DFT results

We ran HSE12+SOC on Y2TaNbN4O2 [Pm, monoclinic] and found that its polycrystalline longitudinal elastic wave velocity v_l is 6.405 km s⁻¹, its polycrystalline shear wave velocity is 3.283 km s⁻¹ and its Θ_D (elastic) is 467.1 K. When NiSn2 [Fm-3m, cubic] is calculated with MACE-MPA-0 (machine-learned potential), the polycrystalline longitudinal elastic wave velocity v_l is 3.723 km s⁻¹, the polycrystalline shear wave velocity is 1.783 km s⁻¹ and the Θ_D (elastic) is 216.5 K.